First-principles data

We ran r²SCAN and r²SCAN+rVV10 on Mg5STe4 (I-4m2, tetragonal) and found that its static permittivity is 7.
We ran r²SCAN and r²SCAN+rVV10 on K3PS4 (Pnma, orthorhombic) and found that its static permittivity is 7.